First-principles data

Crystal & Symmetry & System & Functional & Result \\
\hline
tetragonal Ni$_4$Hf$_3$Sb$_2$As$_2$ & No. 121 & calculated at 600 K & DFT (r2SCAN) & phonon thermal conductivity (κ$_{ph}$) 3.2 W/mK; lattice thermal conductivity without isotope scattering 3.2 W/mK; lattice thermal conductivity at a crystallite size of 100 nm 2.3 W/mK; lattice thermal diffusivity 1.5 mm²/s; ρc_v 2.21 MJ/(m³ K); anharmonic phonon linewidth as a percentage of phonon frequency (weighted by heat capacity) 1.8 \\
tetragonal Au$_2$CdF$_8$ & No. 124 & calculated at 300 K & DFT (r2SCAN) & lattice thermal conductivity κ$_L$ in the a direction 1.3 W/mK; b-axis lattice thermal conductivity 1.3 W/mK; c-axis phonon thermal conductivity k$_{ph}$ 1.9 W/mK \\